We ran r²SCAN on PbHClF2 [No. 11] and found that its formation energy from the elements is -1.88 eV per atom.